Computed values

Crystal  Symmetry  System  Theory  Remark  Result  measured
monoclinic Au<sub>6</sub>Ag<sub>2</sub>Pt  C2/m, No. 12  -  DFT (r2SCAN)  -  mean Bader basin volume (Pt) 17.4 Å³; mean Bader basin volume (Ag) 15.4 Å³; mean Bader basin volume (Au) 17.7 Å³  -
Ga<sub>3</sub>RhY<sub>2</sub>  -  (10-10) film, thickness ≈ 14 Å, indices referred to the ordered cell, Al substituted for the outermost Ga  DFT (r2SCAN)  -  density of states within about 0.2 eV of the Fermi level 0.423 states/eV per atom  -
tetragonal ZrGeTe  P4/nmm, No. 129  NM calculation  r2SCAN+rVV10  -  density 7.07 g/cm³; cohesive energy 5.10 eV/atom; states at Fermi level 0.177 per eV per atom  ZrGeTe (tetragonal, P4/nmm): density = 7.51 g/cm³ (directly measured, not X-ray)
Ca5LaMg6  Immm  -  DFT (r2SCAN)  -  elastic constant (C44) 27.3 GPa; elastic constant (C55) 5.1 GPa; elastic constant (C66) 27.7 GPa  -
monoclinic C<sub>3</sub>HF<sub>6</sub>KO<sub>4</sub>S<sub>2</sub>  C2/c, No. 15  -  r2SCAN+rVV10  -  energy above hull 313 meV/atom; cohesive energy 4.25 eV/atom; density 2.39 g/cm³  -
tetragonal InAu<sub>2</sub>Pd  I-4m2, No. 119  -  LAK  -  density of states within about 0.2 eV of the Fermi level 0.376 states/eV per atom; mean Fermi velocity 9.402 10⁵ m/s; energy relative to the P4/mmm structure 2.68 meV/atom  -
tetragonal AuPrSb<sub>2</sub>(0 0 1) slab  P4/nmm, No. 129  terminated by 2 Sb over Pr and, on the other side, terminated by Pr over Sb  r2SCAN+rVV10  -  mean surface energy 1.09 J/m²; mean tensile surface stress averaged over directions -0.4 N/m  -
orthorhombic OsNa<sub>2</sub>F<sub>7</sub>  Pnna, No. 52  -  DFT (r2SCAN)  the magnetic order is undecided  magnetic moment 0.00 μB/atom  -
monoclinic ULi<sub>2</sub>Cs<sub>2</sub>Se<sub>4</sub>  C2/m, No. 12  -  r2SCAN+rVV10  -  energy above hull 0.0 meV/atom; cohesive energy 3.98 eV/atom; density 5.29 g/cm³; formation energy with spin-orbit coupling -1.576 eV/atom  -
Gd<sub>2</sub>BiO<sub>2</sub> (001)/CuAl (001)  -  -  r2SCAN+rVV10  -  work of separation 2.71 J/m²; shortest distance across 2.77 Å; contact potential -0.72 eV  -
tetragonal KCO  I4/mmm, No. 139  -  r2SCAN+SOC  -  valence spin splitting 0.00 meV; valence spin splitting coefficient α 0.00 eV Å; conduction spin splitting 0.00 meV; conduction spin splitting coefficient α 0.00 eV Å  -
tetragonal WO3  P4/ncc  +3% uniaxial strain along [110], other dimensions held  DFT (r2SCAN)  -  theoretical band gap 1.14 eV  unstrained WO3 (P21/c): band gap = 2.7 eV
tetragonal Co<sub>4</sub>Mn<sub>3</sub>Si  I4/mmm, No. 139  j: 0.3, double counting: fixed, bands: r2scan, kelvin: 600  r2SCAN+DMFT at 600 K with J = 0.3 eV and a fixed double counting  -  resistivity's change with a tenth of the assumed scattering rate 40 %; paramagnet's electronic thermal conductivity at 600 K by DMFT 23.2 W/(m K)  -
a-Ge<sub>27</sub>S<sub>28.2</sub>Sb<sub>13</sub>Se<sub>31.8</sub>  -  -  r2SCAN+D3  a learned potential made the glass  formation energy -0.213 eV/atom  -
tetragonal niobium arsenide (NbAs)  I4<sub>1</sub>md, No. 109  +2% biaxial (110) strain at constant perpendicular cell length  CHGNet 0.3.0 (machine-learned potential)  -  lowest optical phonon at the zone centre (negative if imaginary) 60.48 cm⁻¹  -
tetragonal NiFeV<sub>4</sub>  P4/mmm, No. 123  -  DFT (r2SCAN)  doubtful  lowest optical phonon at the zone centre (negative if imaginary) 137.1 cm⁻¹  -
rhombohedral CdMgTe<sub>2</sub>  R3m, No. 160  V<sub>Mg</sub>  r2SCAN+rVV10 with HSE06 band edges  -  zero phonon line (electron capture at charge -1) 1.17 eV; relaxation energy (electron capture at charge -1) 0.44 eV; mean phonon energy (electron capture at charge -1) 19 meV; lower bound on the Huang Rhys factor (electron capture at charge -1) 22.8; classical barrier to nonradiative capture (electron capture at charge -1) 0.31 eV; emission peak if radiative (electron capture at charge -1) 0.73 eV  -
orthorhombic InCu<sub>5</sub>Sc<sub>12</sub>(1 1 2) slab  Immm, No. 71  -  DFT (r2SCAN)  -  surface energy 1.45 J/m2  -
monoclinic CrSO<sub>4</sub>F(1 1 -1) slab  C2/c, No. 15  terminated by O over S, O and 2 O  r2SCAN+U  -  surface energy 0.68 J/m2  -
tetragonal ZnTi<sub>2</sub>ScC  P4/mmm, No. 123  -  DFT (r2SCAN)  -  interband ε2 (0.5 eV) 3.4; interband ε2 (0.75 eV) 15; interband ε2 (1 eV) 20; interband ε2 (1.25 eV) 21; interband ε2 (1.5 eV) 26; interband ε2 (2 eV) 17  -
cubic Fe<sub>2</sub>MnV<sub>3</sub>C  Fd-3m, No. 227  -  DFT (PBEsol)  -  phonon-limited resistivity at 300 K along the best direction 163.48 μΩ cm; ratio of the highest to the lowest resistivity by direction 1.00; phonon-limited resistivity at 77 K by Ziman's formula 19.30 μΩ cm; rise of the phonon-limited resistivity with temperature at 300 K 0.387 % per K; Drude lifetime of the electrons at 300 K 7.1 fs; plasma energy in PBEsol 2.05 eV  -
monoclinic Sc<sub>4</sub>GeTe<sub>4</sub>  C2/m, No. 12  electrons  HSE06+SOC  -  Seebeck coefficient at 300 K (doping 1e+18 per cm³) -21 μV/K; Seebeck coefficient at 300 K (doping 1e+19 per cm³) -22 μV/K; Seebeck coefficient at 300 K (doping 1e+20 per cm³) -27 μV/K; Seebeck coefficient at 300 K (doping 1e+21 per cm³) -23 μV/K  -
hexagonal Al<sub>2</sub>AuMg<sub>3</sub>Y<sub>3</sub>  P-62m, No. 189  -  DFT (r2SCAN)  -  interband ε2 (0.5 eV) 58; interband ε2 (0.75 eV) 45; interband ε2 (1 eV) 36; interband ε2 (1.25 eV) 28; interband ε2 (1.5 eV) 30; interband ε2 (2 eV) 21  -
orthorhombic AgRu<sub>3</sub>Fe<sub>3</sub>  Pmm2, No. 25  -  DFT (r2SCAN)  -  density 10.26 g/cm³; energy above competing phases 48 meV/atom; cohesive energy 5.06 eV/atom; states at Fermi level 0.69 per eV per atom  -